Simulation summary

VCr4Ga in C2/m; r2SCAN meta-GGA; unit-cell volume: 160.7 Å³; number of formula units Z: 2
As2 Nb3 P2 Ta1 in #8; DFT (PBE); unit-cell volume: 270.8 Å³; number of atoms in the cell: 16
plutonium antimonide in #123; r2SCAN meta-GGA; unit-cell volume: 55.34 Å³; number of atoms in the cell: 2
Co2 Cr1 Se4 in #12; r2SCAN meta-GGA; unit-cell volume: 246.7 Å³; number of atoms in the cell: 14
Co2PdSi6 in P-3m1; PET-OMat-S (machine-learned potential); unit-cell volume: 124.7 Å³; number of formula units Z: 1
In1 Nb8 O48 Sb7 Ti8 in #1; r2SCANh; unit-cell volume: 876.2 Å³; number of atoms in the cell: 72
Rb1 Rh1 S2 in #160; DFT (PBEsol); unit-cell volume (hexagonal axes, 12 atoms): 246.3 Å³
Mo3ReS5Se3 in P3m1; PBE+D3(BJ); unit-cell volume: 218.1 Å³; number of atoms in the cell: 12